Q: What does r²SCAN give for Zn substituting for Al (12-fold site) in ZrCu4Al8 [C2/m] (1 in 16)?
A: The cell parameter a is 9.984 Å, the b is 8.595 Å, the unit cell dimension c is 5.052 Å, the ⟨dNN⟩ (dopant site, 12-fold coordination) is 2.712 Å and the relative change in mean atomic volume is -0.459 %.

Q: What does r²SCAN give for a substitutional Cl impurity at the Ge site in B20 RuGe [P213] (25% Cl doping)?
A: The cell parameter a is 4.941 Å, the ⟨dNN⟩ (dopant site, 13-fold coordination) is 2.897 Å and the relative change in mean atomic volume is 5.451 %.